Calculated properties

formula; symmetry; method; result
ScGdF6; P-3m1; GGA-PBE; "unit cell volume 113.2 Å³; number of formula units Z 1; volume per atom 14.15 Å³"
ordered Hf0.5Zr1.5Zn; P4mm; LDA; "unit cell volume (6 atoms) 112.4 Å³; volume per atom 18.74 Å³"
Zr4N; Cmmm; r²SCAN; volume of the unit cell (Z = 2) 196.0 Å³
AlLiS2; P4_12_12; r²SCAN; "volume of the conventional unit cell (16 atoms) 328.2 Å³; volume per atom 20.51 Å³"
PtIrSr; Imma; r²SCAN; unit cell volume (12 atoms) 232.7 Å³
Pt3Ta; P2_1/m; HSE06+D3; "cell volume (Z = 4) 238.4 Å³; volume per atom 14.90 Å³"
VPd3; P4/mmm; SevenNet-0 (machine-learned potential); "unit cell volume 59.73 Å³; number of formula units Z 1"
SrBa3O4; Pm-3m; MACE-MPA-0 (machine-learned potential); "volume of the unit cell 167.0 Å³; number of formula units Z 1"
gamma-Ca2SiO4; -; CHGNet 0.3.0 (machine-learned potential); "unit cell volume (28 atoms) 395.7 Å³; volume per atom 14.13 Å³"
Sn2(BF4)F3; Pnma; r2SCAN+rVV10; "volume of the unit cell (Z = 4) 610.0 Å³; volume per atom 15.25 Å³"
ScZrCu2As3; P21/m; r²SCAN; "unit cell volume 253.3 Å³; number of atoms in the cell 14; volume per atom 18.09 Å³"
rock-salt NaBr; Fm-3m; LDA; "unit cell volume 194.2 Å³; number of formula units Z 4"